{"compound": "VZnCd2", "space_group": "P4/mmm", "method": "MACE-MPA-0 (machine-learned potential)", "cell volume [Å³]": 71.54, "number of atoms in the cell": 4}
{"compound": "As2Te5", "space_group": "C2/m", "method": "r²SCAN+D3(BJ)", "cell volume (14 atoms) [Å³]": 441.4}
{"compound": "CsCu2I3", "space_group": "Cmcm", "method": "DFT-r2SCAN", "cell volume (Z = 4) [Å³]": 857.5}
{"compound": "rutile GeO2", "space_group": "P42/mnm", "method": "DFT-PBE", "cell volume (6 atoms) [Å³]": 57.75}
{"compound": "Ta4IrRuAl6", "space_group": "P-3m1", "method": "DFT-r2SCAN", "cell volume (12 atoms) [Å³]": 183.1, "volume per atom [Å³]": 15.26}
{"compound": "ordered Hg0.5Zn0.5O", "space_group": "P3m1", "method": "DFT-r2SCAN", "cell volume (4 atoms) [Å³]": 56.98}
{"compound": "KHTeO3", "space_group": "P1", "method": "r²SCAN+rVV10", "cell volume [Å³]": 387.8, "number of formula units Z": 4, "volume per atom [Å³]": 16.16}
{"compound": "MnSn4Te5", "space_group": "I4", "method": "DFT-PBEsol", "remark": "not the ground state", "cell volume (20 atoms) [Å³]": 591.0}
{"compound": "VRu3", "space_group": "I4/mmm", "method": "DFT-r2SCAN", "cell volume (Z = 2) [Å³]": 108.2}
{"compound": "SrHfIrAl", "space_group": "F-43m", "method": "DFT-PBEsol", "cell volume [Å³]": 299.6, "number of atoms in the cell": 16}
{"compound": "AlGaPAs", "space_group": "I-4m2", "method": "DFT (LDA)", "cell volume [Å³]": 273.4, "number of formula units Z": 4}
{"compound": "1T-tin diselenide", "method": "DFT (LDA)", "cell volume [Å³]": 73.20, "number of formula units Z": 1}
{"compound": "Fe3Co", "space_group": "Cmmm", "method": "PET-OMat-S (machine-learned potential)", "cell volume (8 atoms) [Å³]": 91.69}
{"compound": "Ge3SiO8", "space_group": "P2/m", "method": "PET-OMat-S (machine-learned potential)", "cell volume [Å³]": 111.8, "number of atoms in the cell": 12}
{"compound": "Sn2Se7", "space_group": "P-31m", "method": "r²SCAN+rVV10", "cell volume (9 atoms) [Å³]": 231.2, "volume per atom [Å³]": 25.69}
{"compound": "SrSc2O2", "space_group": "P4/mmm", "method": "DFT-r2SCAN", "cell volume [Å³]": 338.7, "number of atoms in the cell": 15}
{"compound": "TaCoNiAl5", "space_group": "Pmm2", "method": "EAM (force field)", "remark": "doubtful: it relaxed to a cell whose proportions differ from the given one's by over 8%", "cell volume [Å³]": 121.7, "number of atoms in the cell": 8}
{"compound": "La3Ni3Ge2", "space_group": "Cmcm", "method": "DFT-PBEsol", "cell volume (Z = 4) [Å³]": 680.8}
{"compound": "Eu9MgB20O41S2", "space_group": "P63/m", "method": "r²SCAN+D4", "cell volume [Å³]": 1470, "number of formula units Z": 2, "volume per atom [Å³]": 10.07}
{"compound": "ZnMnSn2O6", "space_group": "R3", "method": "DFT-HSE06", "cell volume (hexagonal axes, 30 atoms) [Å³]": 351.9}
{"compound": "GaTi2TaO8", "space_group": "P2/m", "method": "r²SCANh", "cell volume (Z = 1) [Å³]": 127.6, "volume per atom [Å³]": 10.63}
{"compound": "Pt5Pb", "space_group": "Cmmm", "method": "DFT-r2SCAN", "cell volume (Z = 2) [Å³]": 198.3}
{"compound": "TaCrB4", "space_group": "P6/mmm", "method": "DFT-r2SCAN", "cell volume (6 atoms) [Å³]": 51.48}
{"compound": "Y6Co2Au", "space_group": "Immm", "method": "DFT-r2SCAN", "cell volume [Å³]": 887.8, "number of formula units Z": 4}